| formula | symmetry | theory | remark | result |
|---|---|---|---|---|
| copper cadmium oxide (CuCd5O6) | P31m | PBEsol+D3(BJ) | another spin order may be lower | total magnetic moment 0.96 μB/formula unit |
| HfNiSi3 | Cmmm | DFT (r2SCAN) | - | magnetic moment 0.00 μB/formula unit |
| scandium zirconium germanide (ScZrGe4) | Amm2 | DFT (r2SCAN) | - | total magnetic moment 0.00 μB/formula unit |
| La2RuAlO6 | I4/m | MS2 | another spin order may be lower | magnetic moment 1.02 μB per formula unit |
| Cs2RbCdGaTe4 | P2_12_12_1 | hybrid DFT (HSE06) | - | total spin moment 0.00 μB/formula unit |
| intermetallic RhCoPd2 | C2/m | DFT (r2SCAN) | another spin order may be lower | magnetic moment 3.98 μB/formula unit |
| CaCo3SiGe3O12 | R-3 | DFT-PBEsol | another spin order may be lower | magnetic moment 9.0 μB/formula unit |
| intermetallic Fe5Ni | Cmmm | DFT (LDA) | - | net moment 13.97 μB/formula unit |
| magnesium cobalt iron boride (MgCoFe2B) | P4/mmm | DFT-PBEsol | another spin order may be lower | magnetic moment 4.06 μB per formula unit |
| thallium barium oxide (Tl4Ba3O5) | R3m | r²SCAN+rVV10 | - | magnetic moment 0.00 μB/formula unit |
| intermetallic Ba5PtAg | P2_1/m | DFT (r2SCAN) | - | net magnetic moment per formula unit 0.44 μB |
| Sc6Te2Se | Pnma | r²SCAN+rVV10 | - | magnetic moment per formula unit 0.00 μB |
| Ca2CuAgNiO2S2 | I-4m2 | hybrid DFT (HSE06) | doubtful: the run may have ended in a false, metastable or unconverged electronic or spin state | magnetic moment 0.00 μB/formula unit |
| sodium ruthenium bromide (Na2RuBr6) | R-3 | revTPSS | another spin order may be lower | net moment 2.00 μB/formula unit |
| Li2HfTiIr2GeSi | R3m | DFT (r2SCAN) | - | magnetic moment per formula unit 0.00 μB |
| C12H20CoN2O12 | C2/m | rVV10 | another spin order may be lower | net moment per formula unit 3.00 μB |
| lithium chromium oxide (Li4Cr5O12) | P-3 | PBE+U | another spin order may be lower | total spin moment 10.00 μB per formula unit |
| LiNdMnGe2 | I-4m2 | DFT (r2SCAN) | 4f moments left out | net moment per formula unit 3.86 μB |
| K2GeO3 | Cmc2_1 | DFT-PBEsol | - | magnetic moment per formula unit 0.00 μB |
| intermetallic FeCu2Co2Pt4 | Cm | BEEF-vdW | another spin order may be lower | magnetic moment 7.99 μB/formula unit |
| K3NiSiO5 | C2/m | DFT (r2SCAN) | the magnetic order is undecided | net magnetic moment 1.0 μB per formula unit |
| lithium calcium plutonium fluoride (Li2CaPuF8) | I-4 | r²SCAN+U | - | net magnetic moment 4.00 μB per formula unit |
| GeCr2VSe6 | R3 | DFT-PBEsol | - | magnetic moment per formula unit 7.26 μB |
| lutetium actinium tungsten oxide (LuAcWO6) | P-6c2 | DFT (r2SCAN) | - | total spin moment 0.00 μB/formula unit |
| Cr3OsO6F2 | P2_12_12 | r²SCAN+rVV10 | - | total magnetic moment 6.0 μB/formula unit |
| ScFeO3 | Cc | PBE+U | - | total spin moment per formula unit 0.00 μB |
| intermetallic K5Bi4 | C2/m | r²SCAN+rVV10 | - | magnetic moment 0.00 μB per formula unit |
| strontium carbide (Sr2C) | Fm-3m | DFT (r2SCAN) | - | net magnetic moment 0.00 μB/formula unit |
| LuThO3I | P4/nmm | optB86b-vdW | - | total spin moment 0.00 μB/formula unit |
| Cr4AlPbC2 | P-6m2 | DFT-PBEsol | another spin order may be lower | total spin moment per formula unit 2.07 μB |
| EuAg3Ga | I4mm | DFT (r2SCAN) | another spin order may be lower | magnetic moment 7.24 μB per formula unit |
| Ru2IrCo4 | R3m | DFT-PBEsol | another spin order may be lower | total spin moment 5.84 μB per formula unit |